Simulation summary

compound	symmetry	theory	average imaginary part of the interband relative permittivity (800–2500 nm)
InCa2Si2	P4/mbm, no. 127	DFT-r2SCAN	23
IrB	P63/mmc	DFT-r2SCAN	26
BiSrBa	F-43m, no. 216	r2SCAN+rVV10	2.1
AuNiYSi2	I-4m2, no. 119	DFT-r2SCAN	22
NbCuGeSi	P4/nmm	DFT-r2SCAN	21
Tm4Ni2InGe4	C2/m	DFT-r2SCAN	24
ZrTaSb	I4/mmm	DFT-r2SCAN	30
Pd5Ag2Bi2	C2/m	DFT-r2SCAN	42
SrPtSn2Si	I4mm	DFT-r2SCAN	35
MnZrSi	P-62m, no. 189	DFT-r2SCAN	32
Rh3MgSi7	R-3c, no. 167	DFT-r2SCAN	16
Ru3Sc2Si5	Ibam, no. 72	DFT-r2SCAN	21
IrRhO4	I4_1md, no. 109	DFT-r2SCAN	10
Pt3Y8AsTe4	R-3m, no. 166	r2SCAN+rVV10	17
In2Pd3Ti2	R-3m, no. 166	DFT-r2SCAN	37
CuScAs2	P4/nmm, no. 129	DFT-r2SCAN	21
Pd4Sc5Ge6	Immm, no. 71	DFT-r2SCAN	23
Re3Pr2B6	C2/c, no. 15	DFT-r2SCAN	26
La4Rh2Pd5	P2/m	DFT-r2SCAN	26
AlIr5Mg2P2	P4/mbm, no. 127	DFT-r2SCAN	28
Sc3Fe2B2N3	I4/mmm, no. 139	DFT-r2SCAN	15
Sn4Ag2La3	C2/m, no. 12	DFT-r2SCAN	23
AlCo4Fe3	P4/mmm, no. 123	DFT-r2SCAN	20
Zn2Pt4Ti3	C2/m, no. 12	DFT-r2SCAN	40
AuZr4C2	Cmcm, no. 63	DFT-r2SCAN	32
Ga4Zn4Y3	Immm, no. 71	DFT-r2SCAN	29
GaTi4MgC2	P-6m2, no. 187	DFT-r2SCAN	27
Sn4Ir	I4_1/acd, no. 142	DFT-r2SCAN	40
Y2Si	Cmcm	DFT-r2SCAN	27
Ba2LaPd9	R-3m	DFT-r2SCAN	28
La2Zn3Si6	Cmcm	DFT-r2SCAN	18
Sn2GaY2	C2/m, no. 12	DFT-r2SCAN	29